DFT (r2SCAN) predicts that a (001) slab of thortveitite-type indium pyrosilicate (terminated by a half layer of In over 2 O) has a calculated E_g(surface) of 2.99 eV. DFT (r2SCAN) predicts that the (010) surface of Sr2PbO4 (Pbam) (ending in O over Sr) has a calculated E_g(surface) of 1.87 eV. DFT (r2SCAN) predicts that the (0001) surface of SrPdTeO6 (P312) (ending in half a plane of Sr over 3 O) has a calculated E_g(surface) of 1.97 eV. DFT (r2SCAN) gives the (10-12) surface of ZnSbAsO6 (P-31c) (ending in 2 O over O) a calculated E_g(surface) of 1.97 eV.